{"compound": "KO6PtSr3", "space_group": "#167", "method": "DFT-r2SCAN", "energy above the ground-state hull [meV per atom]": 7, "atomization energy per atom [eV per atom]": 4.78, "DOS at E_F [per eV per atom]": 0.37, "band-structure Sommerfeld coefficient γ_band [mJ/(mol K²)]": 9.7, "mass density [g/cm3]": 6.03, "ΔH_f (incl. SOC) [eV per atom]": -2.165}
{"compound": "Ba2PdAmO6", "space_group": "Fm-3m", "method": "DFT-r2SCAN", "energy above the ground-state hull [meV per atom]": 3, "atomization energy per atom [eV per atom]": 5.12, "DOS at E_F [per eV per atom]": 0.29, "band-structure Sommerfeld coefficient γ_band [mJ/(mol K²)]": 6.8, "mass density [g/cm3]": 8.17, "ΔH_f (incl. SOC) [eV per atom]": -2.425}
{"compound": "NbSnTa14", "space_group": "#65", "method": "DFT-r2SCAN", "energy above the ground-state hull [meV per atom]": 44, "atomization energy per atom [eV per atom]": 7.58, "DOS at E_F [per eV per atom]": 1.12, "band-structure Sommerfeld coefficient γ_band [mJ/(mol K²)]": 42.1, "mass density [g/cm3]": 15.65, "ΔH_f (incl. SOC) [eV per atom]": -0.019}
{"compound": "TiV5W4", "space_group": "#123", "method": "DFT-r2SCAN", "energy above the ground-state hull [meV per atom]": 31, "atomization energy per atom [eV per atom]": 6.03, "DOS at E_F [per eV per atom]": 0.98, "band-structure Sommerfeld coefficient γ_band [mJ/(mol K²)]": 23.0, "mass density [g/cm3]": 11.77, "ΔH_f (incl. SOC) [eV per atom]": -0.029}
{"compound": "CaPdSi2", "space_group": "Immm", "method": "DFT-r2SCAN", "energy above the ground-state hull [meV per atom]": 84, "atomization energy per atom [eV per atom]": 4.50, "DOS at E_F [per eV per atom]": 0.31, "band-structure Sommerfeld coefficient γ_band [mJ/(mol K²)]": 2.92, "mass density [g/cm3]": 4.60}
{"compound": "Au6Ti2Zr", "space_group": "#12", "method": "DFT-r2SCAN", "energy above the ground-state hull [meV per atom]": 95, "atomization energy per atom [eV per atom]": 4.40, "DOS at E_F [per eV per atom]": 0.62, "band-structure Sommerfeld coefficient γ_band [mJ/(mol K²)]": 13.23, "mass density [g/cm3]": 14.22, "ΔH_f (incl. SOC) [eV per atom]": -0.475}
{"compound": "Ga2MoZn", "space_group": "#139", "method": "DFT-r2SCAN", "energy above the ground-state hull [meV per atom]": 2, "atomization energy per atom [eV per atom]": 3.35, "DOS at E_F [per eV per atom]": 0.09, "band-structure Sommerfeld coefficient γ_band [mJ/(mol K²)]": 0.84, "mass density [g/cm3]": 8.57}
{"compound": "HfIn2Pd9", "space_group": "#123", "method": "DFT-r2SCAN", "energy above the ground-state hull [meV per atom]": 12, "atomization energy per atom [eV per atom]": 4.64, "DOS at E_F [per eV per atom]": 0.45, "band-structure Sommerfeld coefficient γ_band [mJ/(mol K²)]": 12.8, "mass density [g/cm3]": 11.86, "ΔH_f (incl. SOC) [eV per atom]": -0.633}
{"compound": "Rh3Te4", "space_group": "Fd-3m", "method": "DFT-r2SCAN", "energy above the ground-state hull [meV per atom]": 18, "atomization energy per atom [eV per atom]": 4.04, "DOS at E_F [per eV per atom]": 0.62, "band-structure Sommerfeld coefficient γ_band [mJ/(mol K²)]": 10.29, "mass density [g/cm3]": 8.22, "ΔH_f (incl. SOC) [eV per atom]": -0.400}
{"compound": "Ca3Ga4Ge4", "space_group": "#71", "method": "DFT-r2SCAN", "energy above the ground-state hull [meV per atom]": 134, "atomization energy per atom [eV per atom]": 3.40, "DOS at E_F [per eV per atom]": 0.29, "band-structure Sommerfeld coefficient γ_band [mJ/(mol K²)]": 7.5, "mass density [g/cm3]": 4.87}
{"compound": "N4PdZr6", "space_group": "#63", "method": "DFT-r2SCAN", "energy above the ground-state hull [meV per atom]": 21, "atomization energy per atom [eV per atom]": 6.78, "DOS at E_F [per eV per atom]": 0.37, "band-structure Sommerfeld coefficient γ_band [mJ/(mol K²)]": 9.7, "mass density [g/cm3]": 7.46}
{"compound": "BHf6Sn2", "space_group": "#189", "method": "DFT-r2SCAN", "energy above the ground-state hull [meV per atom]": 0.0, "atomization energy per atom [eV per atom]": 6.11, "DOS at E_F [per eV per atom]": 0.41, "band-structure Sommerfeld coefficient γ_band [mJ/(mol K²)]": 8.82, "mass density [g/cm3]": 12.22, "ΔH_f (incl. SOC) [eV per atom]": -0.456}
{"compound": "ordered Ba0.5Sr0.5Si", "space_group": "#38", "method": "DFT-r2SCAN", "energy above the ground-state hull [meV per atom]": 12, "atomization energy per atom [eV per atom]": 3.82, "DOS at E_F [per eV per atom]": 0.27, "band-structure Sommerfeld coefficient γ_band [mJ/(mol K²)]": 1.28, "mass density [g/cm3]": 3.91}
{"compound": "AlLa2Pt2", "space_group": "#15", "method": "DFT-r2SCAN", "energy above the ground-state hull [meV per atom]": 55, "atomization energy per atom [eV per atom]": 5.69, "DOS at E_F [per eV per atom]": 0.63, "band-structure Sommerfeld coefficient γ_band [mJ/(mol K²)]": 7.45, "mass density [g/cm3]": 10.01, "ΔH_f (incl. SOC) [eV per atom]": -1.112}
{"compound": "CaLa2Rh4Sb3", "space_group": "#115", "method": "DFT-r2SCAN", "energy above the ground-state hull [meV per atom]": 38, "atomization energy per atom [eV per atom]": 4.85, "DOS at E_F [per eV per atom]": 0.51, "band-structure Sommerfeld coefficient γ_band [mJ/(mol K²)]": 12.0, "mass density [g/cm3]": 8.22, "ΔH_f (incl. SOC) [eV per atom]": -0.911}
{"compound": "Ca3InSn2", "space_group": "#123", "method": "DFT-r2SCAN", "energy above the ground-state hull [meV per atom]": 88, "atomization energy per atom [eV per atom]": 3.16, "DOS at E_F [per eV per atom]": 0.39, "band-structure Sommerfeld coefficient γ_band [mJ/(mol K²)]": 5.46, "mass density [g/cm3]": 4.60, "ΔH_f (incl. SOC) [eV per atom]": -0.630}